DFT results

Compound; Space group; Theory; Result
Br4Cs2I2Te; I4/mmm, no. 139; MACE-MPA-0 (machine-learned potential); unit cell volume (18 atoms) 782.2 Å³
HfK2O6Te; Fm-3m, no. 225; r2SCAN+D3(BJ); "cell volume 509.2 Å³; number of atoms in the cell 40"
GeMgO8P2; C2/m, no. 12; r²SCAN; cell volume V (24 atoms) 249.7 Å³
BN (boron nitride); F-43m, no. 216; PBE+D3; cell volume V (8 atoms) 47.28 Å³
ordered MgBe4Se3.5S1.5; P-4m2, no. 115; r2SCAN+rVV10; "conventional cell volume 355.4 Å³; number of atoms in the cell 20; volume per atom 17.77 Å³"
Ga2InN6Sc3; P3m1, no. 156; PET-OMat-S+D3(BJ) (machine-learned potential); "volume of the conventional unit cell (Z = 1) 131.0 Å³; volume per atom 10.92 Å³"
AsIn8Mg4Sb3; Cm, no. 8; GGA-PBEsol; "volume of the unit cell 799.0 Å³; number of formula units Z 2"
Ba2CuAuO4; P4/mmm; SevenNet-0 (machine-learned potential); unit-cell volume (8 atoms) 143.5 Å³